Simulation summary

Compound  Space group  Method  Ru spin moment [Bohr magnetons]
CsCl-type RuGa  -  revTPSS  0.00
RuO2  #205  r²SCAN  0.57